{"compound": "cubic palladium diantimonide", "space_group": "Pa3̄, No. 205", "method": "PBEsol + SOC", "EPC constant λ": 0.29, "Σλ_ν/λ for the three lowest phonon branches (ν = 1–3) [%]": 24, "Tc [K]": 0.00, "anisotropic superconducting transition temperature [K]": 0.00, "electronic heat capacity coefficient renormalised by electron-phonon coupling [mJ/(K² mol of formula units)]": 2.7, "total density of states at EF (spin up + spin down) [per eV per atom]": 0.30, "experiment": "superconducting temperature = 1.25 K"}
{"compound": "Mo2AlC", "space_group": "R3m", "method": "r²SCAN", "EPC constant λ": 0.38, "Σλ_ν/λ for the three lowest phonon branches (ν = 1–3) [%]": 47, "Tc [K]": 0.32, "anisotropic superconducting transition temperature [K]": 0.36, "superconducting transition temperature from the McMillan formula [K]": 0.36, "critical temperature Tc estimated with the Allen–Dynes equation [K]": 0.37}